Calculated properties

A15 V3Si / r²SCAN+SOC / DOS near EF (about ±0.4 eV): 1.181 states/eV per atom
CoPd2Ni5 (space group R3m) / AM05 / DOS near EF (about ±0.4 eV): 1.433 states/eV per atom / degree of spin polarisation around EF: -63.64 % / maximum spin magnetic moment on a single atom: 1.767 Bohr magnetons
Ti2RhC (space group R-3m), N incorporated on the C sublattice (N_C), substituted fraction x = 1/7 / GGA-PBEsol / DOS near EF (about ±0.4 eV): 0.659 states/eV per atom
Ti2PtSi2 (space group C2/m) / DFT-LDA / DOS near EF (about ±0.4 eV): 0.688 states/eV per atom
Y4P4Te3Se (space group Cm) / BLYP / DOS near EF (about ±0.4 eV): 0.254 states/eV per atom
Zr5Ru6Al (space group Immm), neutral Zr monovacancy (V_Zr) (site 1 of 3), 24-atom supercell / rev-vdW-DF2 / DOS near EF (about ±0.4 eV): 0.546 states/eV per atom
orthorhombic URe2, biaxially strained by +3% in the (001) plane / GGA-PBEsol / DOS near EF (about ±0.4 eV): 1.704 states/eV per atom / ΔE vs. the undeformed cell: 30.77 meV per atom / ⟨σ∥⟩ (tension positive): 9.107 GPa
Zr2TiPd2Si3 (space group Cmc2_1), at the lattice parameters of Zr2TiCo2Si3 / HSE / DOS near EF (about ±0.4 eV): 0.310 states/eV per atom
RuRh7Pt4 (space group P-3m1), Al incorporated on the Pt sublattice (Al_Pt) (site 1 of 2), 6.25% Al substitution / GGA-PBEsol / DOS near EF (about ±0.4 eV): 1.340 states/eV per atom
SrSn3 (space group R-3m), Zr incorporated on the Sr sublattice (Zr_Sr) (site 1 of 2), substituted fraction x = 1/8 / GGA-PBEsol / DOS near EF (about ±0.4 eV): 0.500 states/eV per atom
Ca3YPt4 (space group I4/mmm), neutral Ca vacancy (8-fold site), 32-atom cell / HSEsol / DOS near EF (about ±0.4 eV): 0.209 states/eV per atom
TaRuPd2 (space group P4/mmm), Nb substituting for Ta, 1 in 8 / r²SCAN / DOS near EF (about ±0.4 eV): 0.635 states/eV per atom